Computed values

- Co3TeO8 (C2/c): r2SCAN+U+rVV10 cell volume V 506.9 Å³, number of formula units Z 4